| formula | space group | system | theory | remark | result |
|---|---|---|---|---|---|
| Ca4NBiTe | Cmcm | - | PBEsol | - | lowest optical phonon at the zone centre (negative if imaginary) 62.89 cm⁻¹ |
| Sc₃GeSe₂ | Immm | uniaxially strained by +3% along [100], zero transverse strain | MACE-MPA-0 (machine-learned potential) | - | lowest optical phonon at the zone centre (negative if imaginary) 96.10 cm⁻¹ |
| Mg₂CuAs₂O₈ | P1̄ | - | PBEsol | - | lowest optical phonon at the zone centre (negative if imaginary) 110.0 cm⁻¹ |
| Ca₂PdH₄ | I4/mmm | - | vdW-DF-cx | - | lowest optical phonon at the zone centre (negative if imaginary) 127.1 cm⁻¹ |
| Hf₃MoC₄ | Cmmm | - | HSE06 | - | lowest optical phonon at the zone centre (negative if imaginary) 107.2 cm⁻¹ |
| RbScO₂ | P4/nmm | at 3 gigapascals | r2SCAN | - | lowest optical phonon at the zone centre (negative if imaginary) 75.94 cm⁻¹; mean electronic relative permittivity 3.164; long-wavelength refractive index (mean over directions) 1.779; birefringence (extraordinary less ordinary index) 0.063 |
| A15 Ta3Au | Pm-3n | -1% biaxial strain in the (001) plane | EAM (force field) | - | lowest optical phonon at the zone centre (negative if imaginary) 63.21 cm⁻¹ |
| NaYSeTe | I212121 | +1.6% biaxial strain in the (001) plane | r2SCAN | - | lowest optical phonon at the zone centre (negative if imaginary) 57.80 cm⁻¹; mean electronic relative permittivity 5.136; long-wavelength refractive index (mean over directions) 2.266 |
| GaSeCl | P2₁/m | - | rVV10 | - | lowest optical phonon at the zone centre (negative if imaginary) 59.24 cm⁻¹ |
| InAu₂Sb | Pm | +1.5% uniaxial strain parallel to [010] | r2SCAN | - | lowest optical phonon at the zone centre (negative if imaginary) 26.59 cm⁻¹ |
| InCl₂Br | C2/m | +3% shear deformation between [010] and [001] | r2SCAN+D3(BJ) | - | lowest optical phonon at the zone centre (negative if imaginary) 56.52 cm⁻¹ |
| V2Ir3 | Immm | at 12 GPa | r2SCAN | - | lowest optical phonon at the zone centre (negative if imaginary) 91.53 cm⁻¹ |
| MgHfIr₂ | Fm3̄m | - | HSE06 | - | lowest optical phonon at the zone centre (negative if imaginary) 163.9 cm⁻¹ |
| Ca₂Zn₂SiGe | P6̄m2 | - | r2SCAN | - | lowest optical phonon at the zone centre (negative if imaginary) 84.44 cm⁻¹ |
| IrRhZnSn | F4̄3m | - | HSE06 | - | lowest optical phonon at the zone centre (negative if imaginary) 136.6 cm⁻¹ |
| AlB₂N₂P | I4̄m2 | at 20 gigapascals | r2SCAN | - | lowest optical phonon at the zone centre (negative if imaginary) 292.3 cm⁻¹; mean lattice thermal conductivity at 300 K 159.3 W/(m K); lattice thermal conductivity across the c axis at 300 K 175.3 W/(m K); mean lattice thermal conductivity at 300 K with a single isotope of each element 166.2 W/(m K) |
| Ti₂VSi₃ | Amm2 | at 4 gigapascals | r2SCAN | - | lowest optical phonon at the zone centre (negative if imaginary) 163.8 cm⁻¹ |
| Ba₄CuNiF₁₂ | C2/m | - | SevenNet-l3i5 (machine-learned potential) | - | lowest optical phonon at the zone centre (negative if imaginary) 16.49 cm⁻¹ |
| hexagonal close-packed aluminium | - | +1.6% uniaxial strain parallel to [0001] | r2SCAN | - | lowest optical phonon at the zone centre (negative if imaginary) 154.2 cm⁻¹ |
| Ti₂TaGeSi₅ | C2 | - | PBEsol | - | lowest optical phonon at the zone centre (negative if imaginary) 114.9 cm⁻¹; electron-phonon coupling constant λ 0.228; electrons' mean free path at 300 K 14.88 nm |
| TiRu₂RhAl₂ | Cmmm | +2.4% uniaxial strain parallel to [010] | MACE-MPA-0 (machine-learned potential) | - | lowest optical phonon at the zone centre (negative if imaginary) 130.4 cm⁻¹ |
| Sc₂HfN | Immm | under biaxial strain of -1.2% in the (001) plane | PBEsol | - | lowest optical phonon at the zone centre (negative if imaginary) 158.8 cm⁻¹ |
| wolframite-type NiMoO4 | P2/c | +1.2% uniaxial strain along [100] | HSE06 | not the ground state | lowest optical phonon at the zone centre (negative if imaginary) 99.50 cm⁻¹ |
| CsAgPbF₆ | P312 | - | PBEsol | - | lowest optical phonon at the zone centre (negative if imaginary) 35.32 cm⁻¹ |
| Ag₅Cu₃ | P4/mmm | - | EAM (force field) | - | lowest optical phonon at the zone centre (negative if imaginary) 51.25 cm⁻¹ |
| Sr2In2O5 | I-42m | - | r2SCAN | - | lowest optical phonon at the zone centre (negative if imaginary) 129.2 cm⁻¹; mean electronic relative permittivity 3.898; long-wavelength refractive index (mean over directions) 1.974; birefringence (extraordinary less ordinary index) 0.034 |
| La₂AuCuGe₂ | P6̄m2 | - | PBEsol | - | lowest optical phonon at the zone centre (negative if imaginary) -60.36 cm⁻¹ |
| Mo₂IrSi₃ | P4/mmm | (110) biaxial strain, ε_∥ = +3%, ε_⊥ = 0 | PBEsol | - | lowest optical phonon at the zone centre (negative if imaginary) 23.66 cm⁻¹ |
| LaMgGa₂Al | I4̄m2 | - | PET-OMat-S (machine-learned potential) | - | lowest optical phonon at the zone centre (negative if imaginary) 83.43 cm⁻¹ |
| hcp indium metal | P6₃/mmc | - | BLYP | - | lowest optical phonon at the zone centre (negative if imaginary) 27.53 cm⁻¹ |
| MgSc2ZrN4 | I-42m | - | PBEsol | - | lowest optical phonon at the zone centre (negative if imaginary) 217.3 cm⁻¹; mean electronic relative permittivity 6.571; long-wavelength refractive index (mean over directions) 2.563; birefringence (extraordinary less ordinary index) 0.055 |
| Sr₂Ga₂Al₂TeS₇ | Cm | - | PBEsol | - | lowest optical phonon at the zone centre (negative if imaginary) 48.58 cm⁻¹; mean electronic relative permittivity 5.530; long-wavelength refractive index (mean over directions) 2.352 |